Q: What does GGA-PBE give for HfZr2TiO8 in P-4m2?
A: The volume of the conventional unit cell is 133.6 Å³, the number of formula units Z is 1 and the volume per atom is 11.13 Å³.

Q: What does r²SCAN give for Mg3ZnSe4 in P-43m?
A: The unit cell volume is 202.4 Å³ and the number of formula units Z is 1.

Task: estimate the PET-OMat-S (machine-learned potential) result for TiSi in Cmmm (remark: doubtful: a label or description may not fit the structure that was computed).
Answer: volume of the conventional unit cell (4 atoms) 58.46 Å³

Task: estimate the PET-OMat-S (machine-learned potential) result for InGa3Al2N3AsP2 in P1.
Answer: cell volume (12 atoms) 201.8 Å³

Q: What does rVV10 give for Sr2CdO2I2 in C2/m?
A: The unit cell volume (Z = 2) is 367.3 Å³.

Task: estimate the r²SCAN result for MnCo4Ga5 in P4/mmm.
Answer: cell volume V 120.7 Å³ and number of formula units Z 1

Q: What does r2SCAN+rVV10 give for K5H3Br2 in C2/m?
A: The cell volume V (20 atoms) is 550.4 Å³.

Task: estimate the r²SCAN result for V3FeRu in C2/m.
Answer: volume of the unit cell 258.6 Å³ and number of atoms in the cell 20

Q: What does SevenNet-0 (machine-learned potential) give for ZnAl2O4 spinel in Fd-3m?
A: The unit cell volume is 546.9 Å³ and the number of formula units Z is 8.

Q: What does MACE-MPA-0 (machine-learned potential) give for NaAg3Li4S4 in P-43m?
A: The conventional cell volume (Z = 1) is 224.9 Å³.

Task: estimate the GGA-PBEsol result for Ru5CuAl6 in Cmmm.
Answer: volume of the unit cell (24 atoms) 314.5 Å³

Q: What does r²SCAN give for BiSnSbO6 in P312?
A: The conventional cell volume (Z = 1) is 123.4 Å³.

Q: What does PBEsol+U give for CuAlSSe in I2_12_12_1?
A: The unit-cell volume (16 atoms) is 315.0 Å³ and the volume per atom is 19.69 Å³.

Task: estimate the rev-vdW-DF2 result for CuSn2Zn3O6 in P4mm.
Answer: volume of the unit cell (Z = 1) 180.8 Å³

Q: What does GGA-PBEsol give for KAuH2S2 in Pm?
A: The volume of the unit cell (6 atoms) is 114.5 Å³ and the volume per atom is 19.08 Å³.

Task: estimate the GGA-PBEsol result for InGaAl2N4 in Pmm2.
Answer: unit-cell volume 94.42 Å³, number of formula units Z 1 and volume per atom 11.80 Å³

Q: What does GGA-PBEsol give for CsCrSe2 in R3m?
A: The volume of the conventional unit cell (hexagonal axes, Z = 3) is 301.9 Å³.

Q: What does PBE0+SOC give for ordered RbGaSe0.5Te1.5 in C2?
A: The conventional cell volume (16 atoms) is 584.7 Å³ and the volume per atom is 36.54 Å³.

Q: What does LDA give for PtF3 in R-3c?
A: The conventional cell volume (hexagonal axes) is 291.1 Å³ and the number of atoms in the cell is 24.

Q: What does r²SCAN give for Ni6TlInN2 in Fm-3m?
A: The unit cell volume (40 atoms) is 458.4 Å³.

Task: estimate the BEEF-vdW result for Rb2MoCl4Br2 in I4/mmm.
Answer: unit cell volume (Z = 2) 584.2 Å³

Task: estimate the GGA-PBE result for FeNi2 in Cmmm.
Answer: volume of the unit cell 134.3 Å³, number of atoms in the cell 12 and volume per atom 11.19 Å³

Task: estimate the HSE result for NaLuCdTe3 in R3m.
Answer: volume of the unit cell (hexagonal axes, Z = 3) 585.2 Å³

Q: What does PET-OMat-S (machine-learned potential) give for Ti3Fe6In2Ga in Immm?
A: The conventional cell volume (24 atoms) is 325.0 Å³ and the volume per atom is 13.54 Å³.

Q: What does MACE-MPA-0 (machine-learned potential) give for AuPdGa2 in Fm-3m?
A: The unit cell volume is 263.2 Å³ and the number of formula units Z is 4.

Q: What does WC give for Al3Ga3As2P4 in Cm?
A: The unit-cell volume (Z = 2) is 514.3 Å³.

Q: What does r²SCAN give for NaAlSn2S6 in Fdd2?
A: The cell volume V (Z = 8) is 2156 Å³ and the volume per atom is 26.95 Å³.

Task: estimate the r²SCAN result for YAuO2 in R-3m.
Answer: volume of the conventional unit cell (hexagonal axes) 197.9 Å³ and number of atoms in the cell 12

Q: What does GGA-PBEsol give for B1 HfC?
A: The unit cell volume (8 atoms) is 97.94 Å³.

Task: estimate the r²SCAN result for Cu2Cr3NbS8 in Pmna.
Answer: unit-cell volume (Z = 2) 490.8 Å³

Task: estimate the SevenNet-0 (machine-learned potential) result for Nd2CuS4 in I4/mmm.
Answer: unit cell volume (14 atoms) 297.9 Å³

Q: What does r²SCAN give for Mg4Hf in I4/mmm?
A: The volume of the unit cell is 219.7 Å³ and the number of atoms in the cell is 10.